DFT results

Compound & Symmetry & Functional & Electrons' conductivity mass on HSE06's bands [mₑ] \\
\hline
KMgP & P4/nmm & a thermal average over PBEsol's bands (fitted to HSE06's) & 0.235 \\
MgGa2SnN4 & I-42m & a thermal average over PBEsol's bands (fitted to HSE06's) & 0.192 \\